DFT results

epsilon-Cu3Sn (Pmmn) was studied in GGA-PBEsol, where its volume of the conventional unit cell equals 111.1 Å³, its number of atoms in the cell equals 8 and its volume per atom equals 13.89 Å³.
Si5As3H3 (P63) was studied in r²SCAN, where its conventional cell volume equals 498.3 Å³ and its number of atoms in the cell equals 22.
Within r²SCAN, the Ba-Mg-Pb compound BaMgPb (Pnma, no. 62) is found to have a volume of the unit cell of 401.0 Å³ and a number of atoms in the cell of 12.
Within rVV10, the indium gallium selenide InGaSe2 (R3m, no. 160) is found to have a unit cell volume (hexagonal axes) of 673.5 Å³ and a number of formula units Z of 6.
BaSrHfTiO6 (F-43m) was studied in HSEsol, where its unit cell volume equals 515.2 Å³, its number of formula units Z equals 4 and its volume per atom equals 12.88 Å³.
the lithium calcium erbium oxide LiCa3ErO5 (I-4, no. 82) was studied in r²SCAN, where its unit cell volume equals 1048 Å³ and its number of formula units Z equals 8.
Within rVV10, Ta2CSe2 (C2/m, no. 12) is found to have a volume of the unit cell of 179.2 Å³, a number of atoms in the cell of 10 and a volume per atom of 17.92 Å³.
Si7C (P-43m) was studied in GGA-PBEsol, where its conventional cell volume equals 137.5 Å³ and its number of formula units Z equals 1.
Within r2SCAN+rVV10, Al2AsP (I-42d, no. 122) is found to have a unit cell volume of 344.6 Å³ and a number of atoms in the cell of 16.
the vanadium molybdenum nitride VMoN2 (P-3m1, no. 164) was studied in r²SCAN, where its unit-cell volume equals 37.26 Å³, its number of formula units Z equals 1 and its volume per atom equals 9.315 Å³.
the Zr-Ti-Cu compound ZrTiCu (P4/mmm, no. 123) was studied in r²SCAN, where its volume of the unit cell (6 atoms) equals 103.4 Å³.
Within PET-OMat-S (machine-learned potential), the Pd-Cu-Sn compound Pd2Cu7Sn3 (Imm2, no. 44) is found to have a cell volume (24 atoms) of 357.7 Å³.
half-Heusler HfRhAs (F-43m) was studied in r²SCAN, where its cell volume (Z = 4) equals 220.9 Å³.
Within r²SCAN, Sc4SiAsSe2 (P2/m) is found to have a unit cell volume of 164.6 Å³ and a number of atoms in the cell of 8.
Within GGA-PBEsol, the Ru-Pt-Pd-Ni compound Ru2PtPd2Ni3 (Pmm2, no. 25) is found to have a volume of the unit cell of 102.5 Å³, a number of formula units Z of 1 and a volume per atom of 12.81 Å³.
Within r2SCAN+rVV10, C8H9IO2 (Cmc21) is found to have a cell volume V of 857.6 Å³ and a number of formula units Z of 4.
Within r²SCAN, the Mg-Ir-Pd compound Mg4IrPd2 (R-3m, no. 166) is found to have a unit cell volume (hexagonal axes) of 364.4 Å³, a number of atoms in the cell of 21 and a volume per atom of 17.35 Å³.
TiMoC2 (P-6m2) was studied in r²SCAN, where its cell volume equals 40.68 Å³, its number of formula units Z equals 1 and its volume per atom equals 10.17 Å³.
Within r²SCAN, Zn7GeF16 (C2) is found to have a unit cell volume (48 atoms) of 565.0 Å³.
the aluminum gallium nitride AlGa3N4 (P3m1, no. 156) was studied in GGA-PBEsol, where its unit-cell volume equals 89.12 Å³ and its number of formula units Z equals 1.
the rhodium titanium telluride RhTi2Te4 (C2/m, no. 12) was studied in r²SCAN, where its unit cell volume equals 330.8 Å³ and its number of atoms in the cell equals 14.
Within LDA, the Ca-Ga-Al compound Ca2Ga3Al (Cm, no. 8) is found to have a volume of the conventional unit cell of 239.4 Å³ and a number of formula units Z of 2.
BiCuOSe (P4/nmm, no. 129) was studied in LAK, where its volume of the conventional unit cell equals 147.4 Å³ and its number of formula units Z equals 2.
the Be-Fe-Ni compound BeFeNi2 (P4/mmm, no. 123) was studied in GGA-PBE, where its cell volume equals 40.31 Å³ and its number of formula units Z equals 1.